* YPSe3S (space group #2): r²SCAN+rVV10 effective mass of electrons in the layer plane 0.74 mₑ, m*_DOS (electrons) 1.5 mₑ, effective conduction band density of states (300 K) 4.5e+19 cm⁻³, CB1–CB2 separation 0.40 eV, hole effective mass 1.8 mₑ, m_h* (∥ layers) 1.6 mₑ
* (NH4)2Cd3(SO4)3(OH)2·2H2O (space group #36): r²SCAN+rVV10 effective mass of electrons in the layer plane 0.51 mₑ, m*_DOS (electrons) 0.55 mₑ, effective conduction band density of states (300 K) 1e+19 cm⁻³, CB1–CB2 separation 1.45 eV, hole effective mass 11 mₑ, m_h* (∥ layers) 11 mₑ